According to HSE06 with spin–orbit coupling, electrons in Ba2MgGa2P4 (space group C2/m) has a (PF/τ)_max (300 K) of 17 ×10¹⁰ W/(m K² s), a (PF/τ)_max (600 K) of 34 ×10¹⁰ W/(m K² s) and a (PF/τ)_max (900 K) of 45 ×10¹⁰ W/(m K² s).
At the HSE06 with spin–orbit coupling level, holes in CdIn2SiAs4 (space group I-42m) shows a (PF/τ)_max (300 K) of 8.4 ×10¹⁰ W/(m K² s), a (PF/τ)_max (600 K) of 30 ×10¹⁰ W/(m K² s) and a (PF/τ)_max (900 K) of 53 ×10¹⁰ W/(m K² s).
According to HSE06 with spin–orbit coupling, conduction-band electrons in orthorhombic ZnCrO4 (space group Cmcm) has a (S²σ/τ)_max at T = 300 K subject to abs(S) ≥ 100 μV/K of 11 ×10¹⁰ W/(m K² s).
According to r2SCAN with spin–orbit coupling, holes in Be2Ge2AsP3 (space group C2) (remark: The undoped crystal's own electrons and holes change the coefficient by 10 μV/K or more up to 10¹⁸ per cm³ at 900 K, and the second set's often at heavier doping and lower temperature too. Those values hang on the gap, and on giving electrons and holes the same relaxation time. r2SCAN usually makes a gap too narrow. HSE06 gives these bands a gap of 1.44 eV) has a (PF/τ)_max (300 K) of 12 ×10¹⁰ W/(m K² s), a (PF/τ)_max (600 K) of 38 ×10¹⁰ W/(m K² s) and a (PF/τ)_max (900 K) of 70 ×10¹⁰ W/(m K² s).
At the HSE06 with spin–orbit coupling level, electrons in Cd2Ru(CN)6 (space group P-31m) shows a (PF/τ)_max (300 K) of 8.9 ×10¹⁰ W/(m K² s), a (PF/τ)_max (600 K) of 20 ×10¹⁰ W/(m K² s) and a (PF/τ)_max (900 K) of 31 ×10¹⁰ W/(m K² s).
At the HSE06 with spin–orbit coupling level, conduction-band electrons in cubic Ca4P6N12S (space group I-43m) shows a (PF/τ)_max (300 K) of 5.9 ×10¹⁰ W/(m K² s), a (PF/τ)_max (600 K) of 14 ×10¹⁰ W/(m K² s) and a (PF/τ)_max (900 K) of 23 ×10¹⁰ W/(m K² s).
According to HSE06 with spin–orbit coupling, electrons in NaBS2 (space group R-3c) has a (PF/τ)_max (300 K) of 19 ×10¹⁰ W/(m K² s), a (PF/τ)_max (600 K) of 24 ×10¹⁰ W/(m K² s) and a (PF/τ)_max (900 K) of 26 ×10¹⁰ W/(m K² s).
According to r2SCAN with spin–orbit coupling, mobile holes (h⁺) in tetragonal Rb2KInF6 (remark: The holes are so heavy that they may hop rather than move in bands, which the calculation assumes) has a (PF/τ)_max (300 K) of 20 ×10¹⁰ W/(m K² s), a (PF/τ)_max (600 K) of 17 ×10¹⁰ W/(m K² s) and a (PF/τ)_max (900 K) of 14 ×10¹⁰ W/(m K² s).
According to HSE06 with spin–orbit coupling, mobile holes (h⁺) in CaFe2O4-type MgAl2O4 has a (PF/τ)_max (300 K) of 21 ×10¹⁰ W/(m K² s), a (PF/τ)_max (600 K) of 33 ×10¹⁰ W/(m K² s) and a (PF/τ)_max (900 K) of 38 ×10¹⁰ W/(m K² s).
At the HSE06 with spin–orbit coupling level, conduction-band electrons in tetragonal Ca4SbPO (space group I4mm) shows a (PF/τ)_max (300 K) of 2.8 ×10¹⁰ W/(m K² s), a (PF/τ)_max (600 K) of 8.5 ×10¹⁰ W/(m K² s) and a (PF/τ)_max (900 K) of 19 ×10¹⁰ W/(m K² s).
According to r2SCAN with spin–orbit coupling, conduction-band electrons in tetragonal Sr2AlO3F (space group P4/nmm) has a (S²σ/τ)_max at T = 300 K subject to abs(S) ≥ 100 μV/K of 3.1 ×10¹⁰ W/(m K² s) and a (S²σ/τ)_max at T = 600 K subject to abs(S) ≥ 100 μV/K of 11 ×10¹⁰ W/(m K² s).
According to HSE06 with spin–orbit coupling, mobile holes (h⁺) in stannite CuZn2GaSe4 has a (S²σ/τ)_max at T = 300 K subject to abs(S) ≥ 100 μV/K of 7.4 ×10¹⁰ W/(m K² s).
According to HSE06 with spin–orbit coupling, conduction-band electrons in monoclinic Ca2BiScO6 (space group P2_1/c) has a (PF/τ)_max (300 K) of 8.3 ×10¹⁰ W/(m K² s), a (PF/τ)_max (600 K) of 27 ×10¹⁰ W/(m K² s) and a (PF/τ)_max (900 K) of 45 ×10¹⁰ W/(m K² s).
At the HSE06 with spin–orbit coupling level, holes in Na3AlAs2 (space group Ibam) shows a (PF/τ)_max (300 K) of 22 ×10¹⁰ W/(m K² s), a (PF/τ)_max (600 K) of 39 ×10¹⁰ W/(m K² s) and a (PF/τ)_max (900 K) of 45 ×10¹⁰ W/(m K² s).
According to r2SCAN with spin–orbit coupling, mobile holes (h⁺) in orthorhombic SrCuScSe2S (space group Cmcm) (remark: The undoped crystal's own electrons and holes change the coefficient by 10 μV/K or more up to 10¹⁸ per cm³ at 900 K, and the second set's often at heavier doping and lower temperature too. Those values hang on the gap, and on giving electrons and holes the same relaxation time. r2SCAN usually makes a gap too narrow. HSE06 gives these bands a gap of 1.57 eV) has a (S²σ/τ)_max at T = 300 K subject to abs(S) ≥ 100 μV/K of 3.8 ×10¹⁰ W/(m K² s) and a (S²σ/τ)_max at T = 600 K subject to abs(S) ≥ 100 μV/K of 19 ×10¹⁰ W/(m K² s).
At the r2SCAN with spin–orbit coupling level, conduction-band electrons in rhombohedral La3Mg2Sb3O14 (space group R-3m) shows a (PF/τ)_max (300 K) of 2.7 ×10¹⁰ W/(m K² s), a (PF/τ)_max (600 K) of 7.3 ×10¹⁰ W/(m K² s) and a (PF/τ)_max (900 K) of 13 ×10¹⁰ W/(m K² s).
According to HSE06 with spin–orbit coupling, holes in Ag2GeSiTe4 (space group Fmm2) has a (PF/τ)_max (300 K) of 9.8 ×10¹⁰ W/(m K² s), a (PF/τ)_max (600 K) of 33 ×10¹⁰ W/(m K² s) and a (PF/τ)_max (900 K) of 55 ×10¹⁰ W/(m K² s).
According to HSE06 with spin–orbit coupling, conduction-band electrons in tetragonal Ba2Ca2P2Se (space group I4/mmm) has a (PF/τ)_max (300 K) of 3.3 ×10¹⁰ W/(m K² s), a (PF/τ)_max (600 K) of 9.0 ×10¹⁰ W/(m K² s) and a (PF/τ)_max (900 K) of 15 ×10¹⁰ W/(m K² s).
At the HSE06 with spin–orbit coupling level, conduction-band electrons in trigonal ScAlWO6 (space group P-31c) shows a (PF/τ)_max (300 K) of 15 ×10¹⁰ W/(m K² s), a (PF/τ)_max (600 K) of 25 ×10¹⁰ W/(m K² s) and a (PF/τ)_max (900 K) of 26 ×10¹⁰ W/(m K² s).
At the HSE06 with spin–orbit coupling level, conduction-band electrons in monoclinic Ag2HgGeTeS3 (space group Cm) shows a (PF/τ)_max (300 K) of 1.5 ×10¹⁰ W/(m K² s), a (PF/τ)_max (600 K) of 4.2 ×10¹⁰ W/(m K² s) and a (PF/τ)_max (900 K) of 12 ×10¹⁰ W/(m K² s).
At the r2SCAN with spin–orbit coupling level, conduction-band electrons in tetragonal Cd2SnSiP4 (space group I-4) shows a (S²σ/τ)_max at T = 300 K subject to abs(S) ≥ 100 μV/K of 5.3 ×10¹⁰ W/(m K² s) and a (S²σ/τ)_max at T = 600 K subject to abs(S) ≥ 100 μV/K of 33 ×10¹⁰ W/(m K² s).
At the HSE06 with spin–orbit coupling level, mobile holes (h⁺) in orthorhombic RuSi2 (space group Cmce) shows a (PF/τ)_max (300 K) of 13 ×10¹⁰ W/(m K² s), a (PF/τ)_max (600 K) of 28 ×10¹⁰ W/(m K² s) and a (PF/τ)_max (900 K) of 40 ×10¹⁰ W/(m K² s).
At the r2SCAN with spin–orbit coupling level, holes in PbS (space group Pnma) (remark: The undoped crystal's own electrons and holes change the coefficient by 10 μV/K or more up to 10¹⁸ per cm³ at 900 K, and the second set's often at heavier doping and lower temperature too. Those values hang on the gap, and on giving electrons and holes the same relaxation time. r2SCAN usually makes a gap too narrow. HSE06 gives these bands a gap of 1.31 eV) shows a (S²σ/τ)_max at T = 300 K subject to abs(S) ≥ 100 μV/K of 10 ×10¹⁰ W/(m K² s).
At the HSE06 with spin–orbit coupling level, conduction-band electrons in rhombohedral ordered ZnTe0.2Se0.8 (space group R3m) shows a (PF/τ)_max (300 K) of 1.5 ×10¹⁰ W/(m K² s), a (PF/τ)_max (600 K) of 4.0 ×10¹⁰ W/(m K² s) and a (PF/τ)_max (900 K) of 7.1 ×10¹⁰ W/(m K² s).